{"formula": "MgRu2O6", "sg": "P321", "case": "absolute temperature 300 K", "xc": "r²SCAN", "phonon frequency below which 50% of the heat is carried for a grain size of 100 nm [cm-1]": 111, "phonon frequency below which 90% of the heat is carried for a grain size of 100 nm [cm-1]": 234}
{"formula": "Zn3GaAlSe6", "sg": "R3", "case": "nitrogen replacing selenium (N_Se), site multiplicity 9, Wyckoff letter b, coordinates 0.0, 0.34, 0.13", "xc": "r²SCAN with HSE06 band edges", "remark": "further charges may be stable", "transition level ε(0/-) measured from the VBM [eV]": 0.50, "transition level ε(0/-) measured down from the CBM [eV]": 2.08}